Computed values

[HSE06 hybrid DFT] Ga2MgSiN4 [I-42m, No. 121]: complexity factor of the electrons in HSE06 = 1, electron mass in HSE06, in the lightest direction = 0.28 mₑ, electron mass in HSE06, in the heaviest direction = 0.37 mₑ, least vertical distance from the electrons' band to the next, near its edge, in HSE06 = 0.37 eV, assured complexity factor of the electrons in HSE06 = 1, assured density-of-states mass of the electrons in HSE06 = 0.30 mₑ
[HSE06 hybrid DFT] Ga2Sr3O6 [I4/mmm, No. 139]: complexity factor of the electrons in HSE06 = 1.1, electron mass in HSE06, in the lightest direction = 0.32 mₑ, electron mass in HSE06, in the heaviest direction = 0.92 mₑ, least vertical distance from the electrons' band to the next, near its edge, in HSE06 = 1.55 eV, assured complexity factor of the electrons in HSE06 = 1.1, assured density-of-states mass of the electrons in HSE06 = 0.44 mₑ